Computed values

formula & symmetry & method & result \\
\hline
Al4InP4N & Imm2, #44 & SevenNet-l3i5 (machine-learned potential) & volume of the conventional unit cell (Z = 2) 387.9 Å³ \\
TaCu3TeSe3 & R3m, #160 & r2SCAN+rVV10 & volume of the unit cell (hexagonal axes, Z = 3) 552.7 Å³ \\
Ga2AlN2Sb & Cm & MACE-MPA-0 (machine-learned potential) & cell volume (Z = 4) 431.4 Å³ \\
Heusler MnCo2Si & Fm-3m & DFT-PBEsol & cell volume V (Z = 4) 171.9 Å³; volume per atom 10.74 Å³ \\
Ga2CdMg2BaGe2O10F2 & C2, #5 & DFT-HSE06 & cell volume (40 atoms) 546.8 Å³; volume per atom 13.67 Å³ \\
In3Al2PAs4 & R3m & DFT-PBEsol & cell volume V (hexagonal axes) 762.4 Å³; number of atoms in the cell 30 \\
PdK2Br4 & P4/mmm, #123 & DFT-PBEsol & volume of the conventional unit cell 231.7 Å³; number of atoms in the cell 7 \\
NpAsS & P4/nmm, #129 & DFT-r2SCAN & volume of the unit cell 129.0 Å³; number of formula units Z 2; volume per atom 21.50 Å³ \\